crystal & space group & method & remark & mixing enthalpy with respect to I-42m Cu3AsS4 and I-42m Ag3AsS4 [meV atom⁻¹] \\
\hline
Cu2AgAsS4 & C2 & rMS-RPBEl & doubtful: it includes the strain energy of another functional's geometry & 22.32 \\